DFT results

Within r²SCAN, CaWS$_{4}$ [P2/c, no. 13] is found to have a unit-cell volume (Z = 2) of 266.4 Å³ and a volume per atom of 22.20 Å³.

Within MS-B86bl, Pt3Te2 [R32] is found to have a unit-cell volume (hexagonal axes) of 311.9 Å³, a number of atoms in the cell of 15 and a volume per atom of 20.80 Å³.

LuAlMoO$_{6}$ [Pna2$_{1}$, no. 33] was studied in r²SCAN+U, where its unit-cell volume (36 atoms) equals 385.2 Å³ and its volume per atom equals 10.70 Å³.

Within LDA, InGa$_{2}$Al$_{3}$N$_{6}$ [Cm, no. 8] is found to have a unit-cell volume (24 atoms) of 271.1 Å³ and a volume per atom of 11.30 Å³.

Within r²SCAN, cubic perovskite LaAlO$_{3}$ is found to have a unit-cell volume of 54.13 Å³, a number of formula units Z of 1 and a volume per atom of 10.83 Å³.

Within MACE-MPA-0 (machine-learned potential), Cd$_{3}$HgSTe$_{3}$ [R3m, no. 160] is found to have a unit-cell volume (hexagonal axes) of 814.4 Å³ and a number of formula units Z of 3.

Within GGA-PBEsol, Sc$_{3}$Ru$_{2}$Al [P4/mmm, no. 123] is found to have a unit-cell volume of 101.8 Å³, a number of atoms in the cell of 6 and a volume per atom of 16.97 Å³.

β-HgS [F-43m, no. 216] was studied in GGA-PBE, where its unit-cell volume (8 atoms) equals 215.8 Å³.

Within r²SCAN+rVV10, RbK3(SeO3)2 [P-3] is found to have a unit-cell volume (12 atoms) of 232.1 Å³.

Within PET-OMat-S (machine-learned potential), Mg5Sn3Se8 [R-3m] is found to have a unit-cell volume (hexagonal axes) of 1141 Å³ and a number of atoms in the cell of 48.

CaY$_{3}$Mg$_{8}$ [P3m1, no. 156] was studied in r²SCAN, where its unit-cell volume (Z = 1) equals 318.5 Å³.

Within LDA, BeAl2Rh3 [P-3m1] is found to have a unit-cell volume (Z = 1) of 72.14 Å³.